DFT results

Compound, Space group, Theory, Result
MoAl2, Fm-3m, DFT-PBE, cell volume (Z = 4) 225.6 Å³; volume per atom 18.80 Å³
LiPt, Pm-3m, WC, cell volume (Z = 1) 24.81 Å³
HgGaSSe, P-6m2, r2SCAN+D3(BJ), cell volume (8 atoms) 213.0 Å³
MnAgGe, I4/mmm, DFT-PBEsol, cell volume 188.3 Å³; number of formula units Z 4
Al5Ga3N6Sb2, Cm, PET-OMAD-S (machine-learned potential), cell volume (32 atoms) 454.4 Å³
InAl7, P4/mmm, PET-OMAD-S (machine-learned potential), cell volume 138.9 Å³; number of formula units Z 1
WMoRh6, P-6m2, DFT-PBE, cell volume 114.6 Å³; number of atoms in the cell 8
SrCu2As2, P-3m1, DFT (LDA), cell volume (Z = 1) 98.46 Å³; volume per atom 19.69 Å³
copper aluminium ditelluride, P21/c, r2SCAN+rVV10, cell volume (Z = 4) 400.6 Å³
Ga4Br7, R-3m, PET-MAD-S 1.6 (machine-learned potential), cell volume (hexagonal axes) 2128 Å³; number of formula units Z 6
HfNbSi4, Amm2, DFT (r2SCAN), cell volume (Z = 2) 186.7 Å³; volume per atom 15.56 Å³
Sc2AlInN4, Pmm2, PET-OMat-S (machine-learned potential), cell volume 89.69 Å³; number of formula units Z 1
Be3SeTe2, Cc, DFT (r2SCAN), cell volume (Z = 4) 498.8 Å³; volume per atom 20.78 Å³
BaPd2H4, I41/a, DFT (r2SCAN), cell volume 351.7 Å³; number of formula units Z 4
Nb2WB6, R-3m, DFT (r2SCAN), cell volume (hexagonal axes) 245.1 Å³; number of formula units Z 3
gray tin (elemental tin), -, GFN1-xTB (tight binding), cell volume (8 atoms) 275.5 Å³; volume per atom 34.43 Å³
osmium tetraphosphide, C2221, DFT-PBEsol, cell volume 308.2 Å³; number of formula units Z 4; volume per atom 15.41 Å³
Ca4TiSn3O12, P-1, DFT (r2SCAN), cell volume (Z = 1) 241.2 Å³
In4Sn4BiSb3, P-43m, rMS-RPBEl, cell volume (Z = 1) 387.9 Å³; volume per atom 32.33 Å³
CaIn2As2Se2S2, R-3m, r2SCAN+rVV10, cell volume (hexagonal axes) 704.7 Å³; number of formula units Z 3
SrAgGa, Imm2, DFT (r2SCAN), cell volume 291.9 Å³; number of atoms in the cell 12; volume per atom 24.32 Å³
dialuminum triselenide, Cc, DFT (r2SCAN), cell volume 507.4 Å³; number of formula units Z 4
BaNiO2, P21/m, r2SCAN+U, cell volume 132.0 Å³; number of formula units Z 2
chalcopyrite cadmium germanium diarsenide, I-42d, vdW-DF3-opt1, cell volume (Z = 4) 406.1 Å³